tetragonal Pt5Cu [P4/mmm, No. 123] was studied in MS-PBEl, where its volume of the unit cell (Z = 1) equals 86.07 Å³.
Within DFT (PBE), orthorhombic Pb8S2Se3Te3 [Pmm2, No. 25] is found to have a volume of the unit cell of 511.9 Å³ and a number of formula units Z of 1.
Within DFT-LDA, InGaPSb [P3m1] is found to have a volume of the unit cell of 318.4 Å³, a number of atoms in the cell of 12 and a volume per atom of 26.53 Å³.
AuZrPO5 [C2/c] was studied in DFT (PBEsol), where its volume of the unit cell (Z = 4) equals 444.0 Å³.
trigonal ScAl2Si2 [P-3m1, No. 164] was studied in DFT (PBEsol), where its volume of the unit cell (5 atoms) equals 90.69 Å³.
Within r2SCAN meta-GGA, hexagonal TcRu2 [P63/mmc, No. 194] is found to have a volume of the unit cell of 82.32 Å³ and a number of formula units Z of 2.
tetragonal magnesium titanate [P4mm, No. 99] was studied in vdW-DF-C09, where its volume of the unit cell (5 atoms) equals 60.34 Å³.
Within r2SCAN+rVV10, rhombohedral PtIn17Se27 [R3, No. 146] is found to have a volume of the unit cell (hexagonal axes) of 3507 Å³ and a number of atoms in the cell of 135.
antiperovskite Ho3InN was studied in r2SCAN meta-GGA, where its volume of the unit cell equals 107.8 Å³ and its number of formula units Z equals 1.
YGaAs2 [Pna21] was studied in r2SCAN meta-GGA, where its volume of the unit cell (Z = 4) equals 378.7 Å³ and its volume per atom equals 23.67 Å³.
Within r2SCAN meta-GGA, Cu2SiSe2S [Cmc21] is found to have a volume of the unit cell of 467.5 Å³ and a number of formula units Z of 4.
Within SevenNet-l3i5 (machine-learned potential), tetragonal Sn2Al5 [I4/mmm, No. 139] is found to have a volume of the unit cell (Z = 2) of 279.1 Å³.